{"compound": "LaSbTe", "space_group": "I4/mmm", "method": "r²SCAN+rVV10", "spectral position of the reflectivity minimum [nm]": 590, "reflectance at the dip [%]": 23}